First-principles data

LaCd(100) grown on CaSb2O6(10-11)
functional: r2SCAN+rVV10
remark: this method failed a lab check: work of separation
W_sep: 4.28 J/m^2

LaZn(110) grown on AlInN2(100) [wurtzite (11-20)]
functional: r2SCAN+rVV10
remark: this method failed a lab check: work of separation
W_sep: 2.68 J/m^2

PdCoO2(0001) grown on MgTi2O5(001)
functional: r2SCAN+rVV10
remark: this method failed a lab check: work of separation
W_sep: 2.28 J/m^2

TiO2(112) (I41/amd) grown on SrTe(100)
functional: r2SCAN+rVV10
W_sep: 0.464 J/m^2
shortest film–substrate distance: 2.39 angstrom
dipole-induced potential shift at the interface: 1.02 eV